DFT results

YAuTe (space group F-43m, #216) by r2SCAN+rVV10 -> magnetic moment 0.00 μB per formula unit
CeSn3 (space group Pm-3m) by rev-vdW-DF2 (remark: in its own antiferromagnetic order) -> magnetic moment 0.00 μB per formula unit
rutile-type CrO$_{2}$ by r2SCAN+U -> magnetic moment 2.00 μB per formula unit
Na$_{5}$Mn$_{2}$AlF$_{12}$ (space group P2$_{1}$/c, #14) by r2SCAN+U -> magnetic moment 0.00 μB per formula unit
Cs$_{2}$HfAs$_{2}$O$_{8}$ (space group Pnma, #62) by DFT (r2SCAN) -> magnetic moment 0.00 μB per formula unit
α-Zr$_{2}$N$_{2}$S by DFT (r2SCAN) -> magnetic moment 0.00 μB per formula unit
CsNbN$_{2}$ (space group Fd-3m, #227) by hybrid DFT (HSE06) -> magnetic moment 0.00 μB per formula unit
Co$_{2}$Al (space group P6$_{3}$/mmc, #194) by DFT (LDA) (remark: another spin order may be lower) -> magnetic moment 1.67 μB per formula unit